First-principles data

## Ca6SnO8 (calcium tin oxide) (space group Fm-3m, No. 225), O self-interstitial
r2SCAN with HSE06 band edges results
zero-phonon line for hole capture in charge state -1: 3.25 eV
relaxation energy for hole capture in charge state -1: 2.24 eV
mean phonon energy ħω for hole capture at q = -1: 35 meV
S (Huang–Rhys, lower bound) for h⁺ capture at q = -1: 64.8
classical barrier for nonradiative hole capture in charge state -1: 0.11 eV
PL peak position for radiative hole capture by the -1 charge state: 1.01 eV

## Ca2MgGeN (space group P4/mmm)
r2SCAN meta-GGA results
N-site V_zz: 1.45 ×10²¹ V/m²
η_Q(N): 0.00
magnitude of e²qQ/h at the N site: 0.717 MHz
highest nuclear quadrupole resonance frequency of nitrogen: 0.538 MHz

## intermetallic Sc4Ni2IrCu(10-11) surface (space group R-3m, No. 166), Sc termination above Ni, Sc and Ir
r2SCAN meta-GGA results
electron work function: 3.00 eV

## Hf2GeSi3 (space group Amm2, No. 38)
r2SCAN meta-GGA results
rigidity modulus: 94 GPa
tensile modulus: 229 GPa

## P63/m Nb3Te4(10-10) on Fm-3m Al(100), fit 4
r2SCAN+rVV10 results
ideal work of separation (W_sep): 1.29 J/m^2
shortest film–substrate distance: 2.64 Å
contact potential difference (CPD): -0.563 eV

## C10H12F8 (space group P2_1/c, No. 14)
r2SCAN+rVV10 results
volume: 8.5 Å³/atom

## rhombohedral Th2Fe7 (space group R-3m, No. 166)
r2SCAN meta-GGA results
plasma frequency ω_p: 2.71 eV
RMS Fermi velocity: 2.43 ×10⁵ m/s
bulk resistivity × electron mean free path: 18.3 ×10⁻¹⁶ Ω m²
smallest principal plasma frequency: 2.44 eV
maximum Drude plasma frequency: 2.84 eV
ρ_0λ along the best axis: 16.0 ×10⁻¹⁶ Ω m²

## intermetallic Hf3V8In (space group R3m, No. 160)
r2SCAN meta-GGA results
rigidity modulus: 47.5 GPa
tensile modulus: 125 GPa
Poisson's ratio (μ): 0.31
crystallographic density D_x: 8.81 g/cc
inverse volume compressibility: 112 GPa
elastic anisotropy (universal index): 0.03

## Na2RhNpSe4 (sodium rhodium neptunium selenide) (space group P2/m, No. 10)
r2SCAN meta-GGA results
conduction-band density-of-states effective mass: 1.1 m_e
conduction band effective density of states N_c at room temperature: 2.9e+19 cm^-3
E(next same-spin CB) − E(lowest CB): 0.01 eV
hole eff. mass: 3.2 m_e
hole density-of-states effective mass: 5.4 m_e
N_v at room temperature: 3.1e+20 cm^-3

## Rb3SrNi2F9 (space group P-3m1)
HSE06 hybrid DFT results
theoretical electronic band gap: 6.50 eV

## Tl2ZnNp3O12 (thallium zinc neptunium oxide) (space group P-1, No. 2)
r2SCAN+U results
volume: 17.8 Å³/atom

## intermetallic Ti2Pd3Zn (space group P4mm, No. 99)
r2SCAN meta-GGA results
wavelength of the reflectance dip: 570 nm
reflectance at the local minimum of the reflection spectrum: 46 %

## intermetallic Ca2MgNi2 (space group C2/m, No. 12), Zn on the Mg site, 1 in 7
rev-vdW-DF2 results
remark: doubtful: the cell isn't fully relaxed
DOS within ~0.4 eV of E_F: 0.506 states/eV per atom

## cubic trisilicon tetranitride, interstitial H
r2SCAN with HSE06 band edges results
(1-/1+) level relative to the valence band maximum: 2.99 eV
(1-/1+) level's depth below the conduction band minimum: 1.76 eV

## Hg2GeF8 (space group C2/m, No. 12)
r2SCAN meta-GGA results
conduction-band density-of-states effective mass: 0.43 m_e
conduction band effective density of states N_c at room temperature: 7e+18 cm^-3
gap to the next-higher conduction band: 2.77 eV
hole eff. mass: 2.9 m_e
hole density-of-states effective mass: 18 m_e
N_v at room temperature: 2e+21 cm^-3

## SrCaZnAs2 (strontium calcium zinc arsenide) (space group Cmc2_1, No. 36)
r2SCAN+rVV10 results
volume: 24.7 Å³/atom

## HgInPSe (space group R3m, No. 160), electrons
HSE06 + SOC results
maximum S²σ/τ at room temperature: 0.87 ×10¹⁰ W/(m K² s)
maximum S²σ/τ at 600 K: 2.4 ×10¹⁰ W/(m K² s)
maximum S²σ/τ at 900 K: 4.5 ×10¹⁰ W/(m K² s)

## U2SbN2 (space group I4/mmm), (101) surface, 3.6 Å film
HISS results
remark: doubtful
electron work function: 3.17 eV

## intermetallic ZrTi6Sn6 (space group P6/mmm, No. 191)
r2SCAN meta-GGA results
magnitude of e²qQ/h at the Ti site: 23.1 MHz
highest nuclear quadrupole resonance frequency of titanium: 4.81 MHz

## monoclinic Ba2BiSbO6
r2SCAN meta-GGA results
hull distance: 0.0 meV/atom
E_coh per atom: 4.83 eV per atom
crystallographic density D_x: 7.41 g/cc
formation energy E_f calculated with spin–orbit coupling (SOC): -2.180 eV per atom

## SrHPO3·H2O (space group P21/c)
r2SCAN+rVV10 shifted to the HSE06 gap results
n_∞: 1.59
ion-clamped dielectric constant: 2.54
real part of the complex refractive index at 589 nm: 1.61
birefringence Δn at long wavelengths: 0.023
Δn at 589 nm: 0.024
Abbe number V_d: 73

## chlorine(V) fluoride (space group Cmc2_1, No. 36)
r2SCAN meta-GGA results
volume: 14.5 Å³/atom

## In2Se2S (space group I41md), In vacancy
HSE06 hybrid DFT results
remark: further charges may be stable
(1-/1+) level relative to the valence band maximum: 1.28 eV
(1-/1+) level's depth below the conduction band minimum: 1.07 eV
(3-/1-) level relative to the valence band maximum: 1.90 eV
(3-/1-) level's depth below the conduction band minimum: 0.45 eV

## intermetallic Hf5In7Ga5Sn3 (space group F222, No. 22)
DFT-LDA results
ΔE_f: -0.27 eV per atom

## HfSnSb (hafnium tin antimonide) (space group P4/nmm, No. 129)
r2SCAN meta-GGA results
theoretical electronic band gap: 0.00 eV

## Ca2Pt3Si (space group R-3m)
r2SCAN meta-GGA results
superconducting gap parameter Δ: 0.12 meV
relative width of the superconducting gap distribution: 92 %
λ_L: 48 nm
ξ: 720 nm
γ (with electron-phonon mass enhancement): 9.2 mJ/(K² mol of formula units)
spin-summed Fermi-level DOS: 0.44 per eV per atom

## NiSnS (nickel tin sulfide) (space group Pca2_1, No. 29)
r2SCAN meta-GGA results
bulk elastic modulus: 109 GPa

## TiV2Se4S2 (space group P3m1, No. 156)
r2SCAN+rVV10 results
plasma frequency ω_p: 0.45 eV
RMS Fermi velocity: 1.07 ×10⁵ m/s
bulk resistivity × electron mean free path: 294 ×10⁻¹⁶ Ω m²
smallest principal plasma frequency: 0.09 eV
maximum Drude plasma frequency: 0.55 eV
ρ_0λ along the best axis: 200 ×10⁻¹⁶ Ω m²

## SrYCuS3 (strontium yttrium copper sulfide) (space group Pnma, No. 62)
r2SCAN meta-GGA results
rms displacement u_rms of Cu along [100] at T = 298 K: 0.102 Å
u_rms(Cu) along b at 298 K: 0.116 Å
u_rms of Cu along c at 298 K: 0.111 Å
rms displacement u_rms of S along [100] at T = 298 K: 0.091 Å
u_rms(S) along b at 298 K: 0.083 Å
u_rms of S along c at 298 K: 0.088 Å

## TaWB (tantalum tungsten boride) (space group Fmmm, No. 69), (001) facet
r2SCAN meta-GGA results
electron work function: 5.07 eV

## Y5Pb3 (space group P63/mcm)
GGA-PBEsol results
net magnetization: 0.00 μB/atom

## zinc-blende gallium mononitride, +1.2% shear strain between [110] and [001]
SevenNet-0+D3(BJ) (machine-learned potential) results
strain energy: 0.652 meV/atom
τ: 1.515 GPa